First-principles data

Q: What does r2SCAN+rVV10 give for C13H14FIN2 (P-1)?
A: The second-order elastic constant C45 is -1.4 GPa, the second-order elastic constant C46 is -0.5 GPa and the second-order elastic constant C56 is 1.4 GPa.

Task: estimate the r2SCAN+rVV10 result for antifluorite sodium polonide.
Answer: second-order elastic constant C11 31.9 GPa, second-order elastic constant C12 12.7 GPa and second-order elastic constant C44 11.6 GPa

Task: estimate the DFT-r2SCAN result for U2Rh2In (P4/mbm, #127).
Answer: second-order elastic constant C11 158 GPa, second-order elastic constant C12 101 GPa, second-order elastic constant C13 93.8 GPa, second-order elastic constant C33 161 GPa, second-order elastic constant C44 42.5 GPa and second-order elastic constant C66 42.5 GPa

Task: estimate the DFT-r2SCAN result for TaNiRu (Cm, #8).
Answer: second-order elastic constant C11 377 GPa, second-order elastic constant C12 240 GPa, second-order elastic constant C13 174 GPa, second-order elastic constant C22 337 GPa, second-order elastic constant C23 191 GPa and second-order elastic constant C33 399 GPa

Task: estimate the DFT-r2SCAN result for ScNi3 (R-3m, #166).
Answer: second-order elastic constant C11 270 GPa, second-order elastic constant C12 125 GPa, second-order elastic constant C13 106 GPa, second-order elastic constant C33 297 GPa, second-order elastic constant C44 64.2 GPa and second-order elastic constant C14 13.3 GPa

Task: estimate the DFT-r2SCAN result for Y2VZnN (P4/mmm, #123).
Answer: second-order elastic constant C11 200 GPa, second-order elastic constant C12 22.9 GPa, second-order elastic constant C13 57.3 GPa, second-order elastic constant C33 274 GPa, second-order elastic constant C44 68.5 GPa and second-order elastic constant C66 42.5 GPa

Q: What does DFT-r2SCAN give for Sc3Mg2Zn2 (C2/m, #12)?
A: The second-order elastic constant C44 is 41.8 GPa, the second-order elastic constant C55 is 30.4 GPa, the second-order elastic constant C66 is 40.9 GPa, the second-order elastic constant C15 is -19.4 GPa, the second-order elastic constant C25 is 8.3 GPa and the second-order elastic constant C35 is 8.5 GPa.

Q: What does DFT-r2SCAN give for PdAu2 (C2/m)?
A: The second-order elastic constant C44 is 26.4 GPa, the second-order elastic constant C55 is 30.7 GPa, the second-order elastic constant C66 is 52.5 GPa, the second-order elastic constant C15 is 24.0 GPa, the second-order elastic constant C25 is -13.1 GPa and the second-order elastic constant C35 is -19.7 GPa.